Simulation summary

Cs2CaH4 (I4/mmm); r2SCAN+rVV10; calculated minimum direct energy gap: 3.39 eV
CdThMo3O12 (P6_3/m); HSE; calculated minimum direct energy gap: 5.26 eV; calculated band gap with SOC: 5.20 eV; calculated SOC-corrected minimum direct gap: 5.25 eV
strontium oxide (P6_3/mmc); r2SCANh; calculated minimum direct energy gap: 3.78 eV; density ρ: 4.25 g cm⁻³; vs lab value: SrO (NaCl type, Fm-3m): smallest direct gap 5.79 eV (single crystal, 2 K, direct gap at X point); SrO (rock salt, Fm-3m): density 5.009 g/cm³ (polycrystal)
AgCoS2 (R-3m); HSE; calculated minimum direct energy gap: 2.50 eV; calculated band gap with SOC: 1.23 eV
Cs2IBr (R-3m); HSE; calculated minimum direct energy gap: 5.00 eV; calculated band gap with SOC: 4.68 eV; calculated SOC-corrected minimum direct gap: 4.68 eV
SrZnPBr (R-3m); HSE; calculated minimum direct energy gap: 1.83 eV; calculated band gap with SOC: 1.82 eV
CsNaPbF6 (P312); HSE; calculated minimum direct energy gap: 5.80 eV
MnSnSb2O8 (Cmmm); HSE; calculated minimum direct energy gap: 0.81 eV
AgCu2PSe4 (I-42m); HSE; calculated minimum direct energy gap: 1.25 eV; calculated band gap with SOC: 1.21 eV
SrCdF4 (I4_1/a); HSE; calculated minimum direct energy gap: 6.46 eV; calculated band gap with SOC: 6.42 eV
NaLi2Ba3H9 (P-3m1); r²SCAN; calculated minimum direct energy gap: 3.15 eV
Tl3YBi2Se6 (C2/m); r2SCAN+rVV10; calculated minimum direct energy gap: 1.38 eV; calculated band gap with SOC: 0.56 eV
KCuFe(PO4)2 (P21/c); r2SCAN+U; calculated minimum direct energy gap: 2.45 eV
Be2PN3 (Cc); HSE; calculated minimum direct energy gap: 4.96 eV; density ρ: 3.26 g cm⁻³; energy above the convex hull of competing phases: -156 meV atom⁻¹
Cs2LiNbSe4 (C2); HSEsol; calculated minimum direct energy gap: 2.72 eV; calculated band gap with SOC: 2.71 eV; density ρ: 4.12 g cm⁻³; energy above the convex hull of competing phases: 8 meV atom⁻¹
SrCaS2 (P4/nmm); HSE; calculated minimum direct energy gap: 3.39 eV; calculated band gap with SOC: 3.36 eV